Calculated properties

RuSbP in Pmn21, p-type conduction
functional: HSE06 + SOC
highest power factor over relaxation time (with a coefficient of at least 100 microvolt per K, 300 K): 7.1 ×10¹⁰ W/(m K² s)

GaSi3 in Pmma
functional: DFT-r2SCAN
volume: 19.6 Å³/atom

TiSi2O6 in C2/c, (100) surface, ending in 2 O over Si, from the bulk band edges
functional: DFT-r2SCAN
surface electron affinity: 4.52 eV

Ba4Ag3Zn in Pmm2
functional: DFT-r2SCAN
remark: metallic, and in good metals electrons carry most of the heat
bulk over shear modulus: 2.62
longitudinal sound speed: 2.46 km/s
transverse sound speed: 1.24 km/s
mean sound speed: 1.39 km/s
Debye temperature: 125 K
minimum lattice thermal conductivity: 0.25 W/(m K)